Simulation summary

SrMg2Au2Ge2 (No. 166) | HSE06 | theoretical bandgap energy 0.00 eV
ZrTi2Co (No. 123) | r2SCAN | volume per atom 16.6 Å³ per atom
Ir2Co (I4/mmm), (101) surface, 10.3 Å film | r2SCAN | mean density of states in a window of roughly ±0.2 eV centred on E_F 1.197 states/eV per atom | degree of spin polarisation around E_F -3.75 % | largest local magnetic moment (spin contribution) 2.033 Bohr magnetons
Ba5ScS6 (No. 12) | r²SCAN+rVV10 | enthalpy of formation -2.31 eV per atom
SrMgP3O2N5 (P21/c) | r2SCAN | m*_h (28° off [101]) 2.4 m0 | m*_h (13° off [10−1]) 7.5 m0 | hole eff. mass (b direction) 7.5 m0
trimagnesium dinitride (No. 206), (110) face, Mg2N-terminated, with Mg2N2 beneath, from the bulk band edges | HSE06 | CBM depth below vacuum 2.17 eV
SrCrP2O7 (No. 14) | HSE06 | max. abs. magnetic moment per Cr atom (within atomic spheres) 3.10 Bohr magnetons
NiPdP (No. 189) | r2SCAN | electron-phonon coupling parameter λ_ep 0.59 | percentage of the electron-phonon coupling constant λ from the three lowest branches 30 % | critical temperature for superconductivity 1.9 K | anisotropic T_c 2.1 K | critical temperature T_c estimated with McMillan's equation 2.3 K | critical temperature T_c estimated with the Allen–Dynes equation 2.4 K
HfTaCo2 (No. 63) | r2SCAN | Hf local moment -0.10 Bohr magnetons | Ta local moment 0.18 Bohr magnetons | Co local moment 1.55 Bohr magnetons
Cd4OF6 (P42/nmc) | r2SCAN | minimum Cd–O interatomic distance 2.17 Å | minimum Cd–F interatomic distance 2.24 Å
MgSb3 (No. 25) | r²SCAN+rVV10 | partial DOS of Sb 5s states at E_F per eV and Sb atom 0.031 | partial DOS of Sb 5p states at E_F per eV and Sb atom 0.35
NaBa2O6I (Fm-3m) | BEEF-vdW | G_VRH 47.68 GPa | Hill Young's modulus E_H 118.1 GPa | c11 139.1 GPa | c12 43.32 GPa | c44 47.56 GPa
Rb3Ce2HoS6 (C2/m) | r²SCAN+rVV10 | M_tot (excl. Ho 4f) 2 μB per formula unit | magnetization μ_0M (Ho-4f moments not included) 0.068 T
Si2(CN2)N2 (No. 32) | r²SCAN+rVV10 | net magnetic moment μ 0.00 μ_B/atom
molybdic anhydride-II (No. 11), F_O center, 2e (0.6, 0.25, 0.18) | HSE06 | ZPL for capture of a valence-band hole (initial charge state 0) 2.37 eV | d_FC (hole capture, initial charge state 0) 0.61 eV | average phonon energy for hole capture in charge state 0 92 meV | Huang–Rhys factor S (lower bound, hole capture, q = 0) 6.7 | classical hole capture barrier (q = 0) 1.26 eV | PL peak position for radiative hole capture by the 0 charge state 1.76 eV
hafnium tritelluride (No. 11), (100) face, Te-terminated, with Te and Hf beneath | r²SCAN+rVV10 | perpendicular relaxation of the outermost tellurium atoms away from the slab's central plane 0.18 Å